* SrRhPtGa2 in P4/nmm: DFT-r2SCAN Sr-site Vzz 0.17 ×10²¹ V/m², Sr-site field-gradient asymmetry parameter 0.00, absolute value of the nuclear quadrupole coupling constant of strontium 1.27 MHz, highest zero-field quadrupole resonance frequency of the Sr nuclei 0.212 MHz, Rh-site Vzz 8.23 ×10²¹ V/m², Rh-site field-gradient asymmetry parameter 0.00